{"compound": "glassy Ge32S68", "method": "r2SCAN+D3", "remark": "a learned potential made the glass", "per-atom formation energy [eV per atom]": -0.266}